Simulation summary

Calculations on RhAs3 (space group No. 204) with r2SCAN meta-GGA yield a convex hull distance ΔE_hull of 0.0 meV atom⁻¹, a cohesive energy of the solid of 4.01 eV per atom, a total DOS at the Fermi energy of 0.007 per eV per atom, a bare electronic specific heat coefficient γ of 0.064 mJ/(mol K²) and a mass density of 7.09 g/cm^3. As measured, RhAs3 (Im-3) has a density of 7.21 g/cm³ (skutterudite, 298 K, X-ray density).